Simulation summary

Task: estimate the DFT-r2SCAN result for SrRuZn3 (Pm-3m).
Answer: average QTAIM atomic volume of Sr 20.8 Å^3, average QTAIM atomic volume of Ru 23.0 Å^3 and average QTAIM atomic volume of Zn 22.1 Å^3

Task: estimate the r2SCAN+rVV10 result for Sb2Se (P2/m).
Answer: average QTAIM atomic volume of Sb 27.2 Å^3 and average QTAIM atomic volume of Se 27.4 Å^3

Q: What does DFT-r2SCAN give for Fe6Pd5Au (Immm)?
A: The average QTAIM atomic volume of Fe is 11.2 Å^3, the average QTAIM atomic volume of Pd is 16.2 Å^3 and the average QTAIM atomic volume of Au is 18.5 Å^3.

Q: What does DFT-r2SCAN give for YRh4Ga2 (Pnma)?
A: The average QTAIM atomic volume of Y is 13.5 Å^3, the average QTAIM atomic volume of Rh is 17.9 Å^3 and the average QTAIM atomic volume of Ga is 11.9 Å^3.